DFT-PBEsol run on ordered Ta0.5Nb0.5W (#123) finished: lowest optical phonon at the zone centre (negative if imaginary) = 142.7 cm⁻¹, resistivity from phonons at 300 K (in the basal plane) = 4.662 μΩ cm, resistivity from phonons at 300 K (along c) = 4.681 μΩ cm, electron-phonon coupling constant λ = 0.281, electrons' mean free path at 300 K = 15.59 nm
DFT-PBEsol run on Al3NAs2 (#119) finished: lowest optical phonon at the zone centre (negative if imaginary) = 78.59 cm⁻¹, mean lattice thermal conductivity at 300 K = 15.79 W/(m K), lattice thermal conductivity across the c axis at 300 K = 18.77 W/(m K), mean lattice thermal conductivity at 300 K with a single isotope of each element = 15.79 W/(m K)
DFT-PBEsol run on quartz (SiO2) (#152) finished: lowest optical phonon at the zone centre (negative if imaginary) = 121.8 cm⁻¹, mean lattice thermal conductivity at 300 K = 5.023 W/(m K), lattice thermal conductivity across the c axis at 300 K = 4.037 W/(m K), lattice thermal conductivity along the c axis at 300 K = 6.994 W/(m K), mean lattice thermal conductivity at 300 K with a single isotope of each element = 5.033 W/(m K) [lab value: thermal conductivity 7.8 W/(m K) (quartz, polycrystalline average), thermal conductivity 7.243 W/(m K) (quartz, single crystal, in the basal plane, 273 K), thermal conductivity 10.4 W/(m K) (α-quartz, single crystal, along c, 300 K)]
PET-OMat-S (machine-learned potential) run on HfTi2C3 (#164) finished: lowest optical phonon at the zone centre (negative if imaginary) = 155.2 cm⁻¹
MACE-MPA-0 (machine-learned potential) run on LiAlSi (#216), +2% biaxial strain in (110), no Poisson relaxation finished: lowest optical phonon at the zone centre (negative if imaginary) = 290.8 cm⁻¹
DFT-PBEsol run on B1 CaS, -1.6% isotropic strain within the (111) plane finished: lowest optical phonon at the zone centre (negative if imaginary) = 239.3 cm⁻¹, mean lattice thermal conductivity at 300 K = 31.79 W/(m K), lattice thermal conductivity across the c axis at 300 K = 31.65 W/(m K), lattice thermal conductivity along the c axis at 300 K = 32.07 W/(m K), mean lattice thermal conductivity at 300 K with a single isotope of each element = 34.24 W/(m K)
GFN1-xTB (tight binding) run on hexagonal diamond Si (#194), [1-100]–[11-20] shear strain: +2.25% finished: lowest optical phonon at the zone centre (negative if imaginary) = 90.14 cm⁻¹
DFT (LDA) run on NiClI (#160) finished: lowest optical phonon at the zone centre (negative if imaginary) = 114.0 cm⁻¹
DFT-PBEsol run on Ag2HgI4 (P-42m) finished: lowest optical phonon at the zone centre (negative if imaginary) = 24.79 cm⁻¹
SCAN run on antifluorite Li2S, [110]–[001] shear strain: +4.5% finished: lowest optical phonon at the zone centre (negative if imaginary) = 303.3 cm⁻¹
SevenNet-l3i5 (machine-learned potential) run on CaCAs2 (#166) (remark: doubtful: it relaxed to a cell whose proportions differ from the given one's by over 8%) finished: lowest optical phonon at the zone centre (negative if imaginary) = 44.22 cm⁻¹
MACE-MPA-0 (machine-learned potential) run on CrMoN2 (#166) (remark: not the ground state) finished: lowest optical phonon at the zone centre (negative if imaginary) = -77.81 cm⁻¹
DFT (LDA) run on rock-salt TaC, +1.6% biaxial strain in (001), no Poisson relaxation finished: lowest optical phonon at the zone centre (negative if imaginary) = 513.3 cm⁻¹
PET-MAD-S 1.6 (machine-learned potential) run on GaScInN3 (#107) finished: lowest optical phonon at the zone centre (negative if imaginary) = -124.9 cm⁻¹
DFT-PBEsol run on ordered In0.75Al0.25N (#156) finished: lowest optical phonon at the zone centre (negative if imaginary) = 66.02 cm⁻¹, mean lattice thermal conductivity at 300 K = 54.60 W/(m K), lattice thermal conductivity across the c axis at 300 K = 62.53 W/(m K), lattice thermal conductivity along the c axis at 300 K = 38.75 W/(m K), mean lattice thermal conductivity at 300 K with a single isotope of each element = 54.97 W/(m K)
PET-OMAD-S (machine-learned potential) run on ordered Si0.5Sn0.5 (#166) finished: lowest optical phonon at the zone centre (negative if imaginary) = 44.92 cm⁻¹
DFT-PBEsol run on zinc-blende BP (#216), [110] axis strained uniaxially by -1.5% finished: lowest optical phonon at the zone centre (negative if imaginary) = 811.4 cm⁻¹, mean lattice thermal conductivity at 300 K = 535.8 W/(m K), mean lattice thermal conductivity at 300 K with a single isotope of each element = 604.2 W/(m K) [lab value: unstrained BP (zincblende, F-43m): thermal conductivity 4.6 W/(cm K), or 460 W/(m K)]
MACE-MPA-0 (machine-learned potential) run on Re2Cr (#164) finished: lowest optical phonon at the zone centre (negative if imaginary) = 59.54 cm⁻¹
DFT-r2SCAN run on ZrHfCN (#123) finished: lowest optical phonon at the zone centre (negative if imaginary) = 184.6 cm⁻¹
Stillinger-Weber (force field) run on WSeTe, 2D slab, biaxially strained in plane by +2% finished: lowest optical phonon at the zone centre (negative if imaginary) = 130.2 cm⁻¹
DFT-PBEsol run on nickeline (NiAs), uniaxial strain ∥ [0001]: +1.5%, transverse dimensions constant finished: lowest optical phonon at the zone centre (negative if imaginary) = 115.3 cm⁻¹
PET-MAD-S 1.6 (machine-learned potential) run on Sc3AgN (#221) finished: lowest optical phonon at the zone centre (negative if imaginary) = 135.9 cm⁻¹
SevenNet-0 (machine-learned potential) run on Hf2CP (R3m) finished: lowest optical phonon at the zone centre (negative if imaginary) = 63.15 cm⁻¹
vdW-DF-C09 run on hcp Re, +1.5% isotropic strain within the (10-10) plane finished: lowest optical phonon at the zone centre (negative if imaginary) = 82.04 cm⁻¹